Calculated properties

When monoclinic Bi3CuO6 (No. 10) is calculated with r²SCAN, the Bader partial charge averaged over Bi sites is 1.95 e, the Bader partial charge averaged over Cu sites is 1.23 e and the Bader partial charge averaged over O sites is -1.18 e. We ran r2SCAN+rVV10 on monoclinic RhTeAt (No. 12) and found that its Bader partial charge averaged over Rh sites is -0.10 e, its Bader partial charge averaged over Te sites is 0.19 e and its Bader partial charge averaged over At sites is -0.09 e. We ran r²SCAN on tetragonal La8AuGe5 (No. 82) and found that its Bader partial charge averaged over La sites is 1.38 e, its Bader partial charge averaged over Au sites is -1.68 e and its Bader partial charge averaged over Ge sites is -1.87 e. We ran r²SCAN on tetragonal Ti2VCo (No. 123) and found that its Bader partial charge averaged over Ti sites is 1.03 e, its Bader partial charge averaged over V sites is -0.56 e and its Bader partial charge averaged over Co sites is -1.50 e. When tetragonal Ti2MnPt (No. 123) is calculated with r²SCAN, the Bader partial charge averaged over Ti sites is 1.28 e, the Bader partial charge averaged over Mn sites is -0.48 e and the Bader partial charge averaged over Pt sites is -2.08 e. When Y3Ag3Zn2 (P-62m) is calculated with r²SCAN, the Bader partial charge averaged over Y sites is 1.63 e, the Bader partial charge averaged over Ag sites is -0.95 e and the Bader partial charge averaged over Zn sites is -1.01 e. We ran r²SCAN on trigonal Fe2Rh3 (No. 164) and found that its Bader partial charge averaged over Fe sites is 0.57 e and its Bader partial charge averaged over Rh sites is -0.38 e. When paramontroseite vanadium dioxide is calculated with r2SCAN+U, the Bader partial charge averaged over V sites is 2.20 e and the Bader partial charge averaged over O sites is -1.10 e. When orthorhombic Cu7Ag (No. 69) is calculated with r²SCAN, the Bader partial charge averaged over Cu sites is 0.03 e and the Bader partial charge averaged over Ag sites is -0.18 e. When tetragonal Li5Pt2Si (No. 115) is calculated with r²SCAN, the Bader partial charge averaged over Li sites is 0.84 e, the Bader partial charge averaged over Pt sites is -2.34 e and the Bader partial charge averaged over Si sites is 0.47 e. When orthorhombic SrIr (No. 63) is calculated with r²SCAN, the Bader partial charge averaged over Sr sites is 1.33 e and the Bader partial charge averaged over Ir sites is -1.33 e. When monoclinic FeI2 (ferrous iodide) (No. 12) is calculated with r2SCAN+U+rVV10, the Bader partial charge averaged over Fe sites is 1.07 e and the Bader partial charge averaged over I sites is -0.54 e.